DFT results

r2SCAN+rVV10 gives TlAuHfTe3 (P2_1/m) an occupation n_6s per Tl atom of 1.9, a VBM-referenced center of mass of the occupied Tl 6s partial DOS of -5.44 eV, an occupation n_6p per Tl atom of 1.1, an occupation n_5d per Au atom of 9.7, a VBM-referenced center of mass of the occupied Au 5d partial DOS of -4.75 eV and an occupation n_5d per Hf atom of 2.9. r²SCAN gives RbSbB2O6 (Pmn2_1) a refractive index na (E ∥ a) of 1.683, an index of refraction for b-polarized light of 1.627 and a n (E ∥ c) of 1.693. r²SCAN gives HfCo5 (Cmmm) a cell volume per atom of 12.2 A^3/atom. r2SCAN+rVV10 predicts that a lead(111) contact to 1L titanium trisulfide has a work of separation without relaxation of 0.500 J m-2, a monolayer–substrate separation of 3.23 Å, a contact work function of 3.81 eV and a vacuum level with the sheet relative to that without it of 1.13 eV. BEEF-vdW predicts that SrMgAgZn (R3m) has a cell volume per atom of 26.8 A^3/atom. r²SCAN gives NbIrSi (Pnma) an E_form of -0.93 eV/atom. r²SCAN gives Sr4AlTaO8 (Cmmm) a slope of Eg versus pressure of 6.9 meV/GPa, a computed volumetric deformation potential of the energy gap of -0.95 eV, a computed logarithmic volume derivative of the minimum direct bandgap of -1.62 eV and a B of 138 GPa. r²SCAN predicts that Nd2Ni5B4 (C2/m) has a bare intraband plasma frequency ħω_p of 3.04 eV, an unscreened plasma energy (minimum over polarisation directions) of 2.28 eV, a lowest plasmon energy of 16.09 eV, a plasmonic quality factor −ε1/ε2 at 633 nm of 0.10, a solar absorptance of an opaque sample of 45 % and a fraction of daylight transmitted by a 10-nm-thick film of 30 %. LDA gives SrMgBr2 (R-3m) an E_form of -1.46 eV/atom. r2SCAN with HSE06 band edges predicts that molybdenum substituting for arsenic in BaZn2(AsO4)2 (P2_1/c) (site 4e at 0.45 0.7 0.07) has a FWHM at 300 K of the luminescence from hole capture by a centre of charge 0 of 0.73 eV. r²SCAN gives LaCoIrSn2 (P4/nmm) an ωp of 2.34 eV, an rms electron group velocity at EF of 3.00 ×10⁵ m/s, a resistivity–mean free path product (ρλ) of 28.8 ×10⁻¹⁶ Ω m², a lowest plasma frequency ωp of 1.45 eV, a ħω_p (max) of 2.67 eV and a ρ × λ (best axis) of 22.5 ×10⁻¹⁶ Ω m². r²SCAN predicts that CuGaRhS4 (P4122) has an absolute value of eQV_zz/h at the gallium nucleus of 5.77 MHz, a frequency of the uppermost Ga NQR line of 3.14 MHz, a main component Vzz of the EFG tensor at Rh of 1.65 ×10²¹ V/m² and a ηQ(Rh) of 0.70. HSE gives the carbon–hydrogen complex (C(Al)–H(i)) in alpha-Al2O3 (R-3c) (remark: C_Al–H_i(-4) can rearrange into a lower defect; some electrons of C_Al–H_i(-4) may be the host's own; C_Al–H_i(-4) may not be converged; shallow levels aren't counted) a lowest stable charge state of -4 e. GGA-PBEsol predicts that ZnAl2O4 spinel (Fd-3m) (-2.25% uniaxial strain along [110]) has a minimum optical phonon frequency ω_min at the Γ point (imaginary modes negative) of 185.7 cm^-1. r²SCAN predicts that a (001)-oriented LiMg2RhF8 surface (P-42_1m) has a surface energy σ of 0.68 J m-2. r2SCAN+rVV10 with HSE06 band edges gives arsenic substituting for tellurium in BiGeTe3 (P-31m) (in the growth that favours it most) an E_form (EF at midgap) of 0.45 eV. HSE predicts that electrons in SmAgPb (P63mc) has a S (600 K, doping 1e+18 cm⁻³) of -24 μV K⁻¹, a S (600 K, doping 1e+19 cm⁻³) of -24 μV K⁻¹, a S (600 K, doping 1e+20 cm⁻³) of -25 μV K⁻¹ and a S (600 K, doping 1e+21 cm⁻³) of -28 μV K⁻¹. r²SCAN predicts that Rh4Sb3As (Pm) has a ⟨ε2^inter⟩ (800–2500 nm) of 25. GGA-PBEsol predicts that MgZn5Se6 (P3m1) (remark: without LO-TO splitting) has an ω_max(Γ) of 324 cm^-1. r2SCAN+rVV10 predicts that HoTl(110) [Pm-3m] on top of bismuth ruthenate (110) [Fd-3m] has a work of separation per unit area of 3.70 J m-2, a shortest interatomic distance across the interface of 2.01 Å and a work function difference (HoTl minus Bi2Ru2O7) of -0.525 eV. r2SCAN+U gives ZrV2O6 (Cm) a 46 component of the elastic stiffness tensor in Voigt notation of 6.4 GPa. r²SCAN predicts that Hf2Co3Pt3 (Pmmm) has an occupation n_5d per Hf atom of 3.1, a band center ε_5d − EF of occupied Hf states of -3.49 eV, an occupation n_3d per Co atom of 7.8, a band center ε_3d − EF of occupied Co states of -1.97 eV, an occupation n_5d per Pt atom of 8.9 and a band center ε_5d − EF of occupied Pt states of -4.14 eV. r2SCAN+rVV10 gives TaCu3Po4 (P-43m) (elements: metals) a minimum anti-site pair energy of 2.76 eV. r2SCAN+rVV10 gives C14H24N2O16S2 (P-1) an absolute value of eQV_zz/h at the sulfur nucleus of 3.05 MHz and a frequency of the uppermost S NQR line of 1.63 MHz.